First-principles data

compound, symmetry, system, method, entropy at 298.15 K [J/(mol K)], experiment
EuGe2-type barium disilicide (BaSi2), -, at 2 GPa, DFT (r2SCAN), 92.43, -
MgLaAgP₂, P3m1, -, PET-OMAD-S (machine-learned potential), 164.50, -
NaGaSe₂, R3̄m, -, DFT-PBEsol, 151.56, -
Sr₂STe, R3̄m, -, PET-OMAD-S (machine-learned potential), 159.96, -
scandium monotelluride (ScTe), P6̄m2, -, PET-OMAD-S (machine-learned potential), 70.82, -
tellurium trioxide (TeO₃), R3̄c, -, PET-OMAD-S (machine-learned potential), 71.84, standard entropy 63.48 J/(mol K) (298 K)
ScAgTe2, P-421m, -, DFT-PBEsol, 171.24, -
SrMg₂SbBi, P3m1, -, PET-OMAD-S (machine-learned potential), 202.10, -
Mg₂SSe, R3̄m, -, DFT (r2SCAN), 114.36, -
BaMg₂P₂, I4/mmm, -, DFT (r2SCAN), 151.05, -
Sc2SbAs, R-3m, -, PET-OMAD-S (machine-learned potential), 131.64, -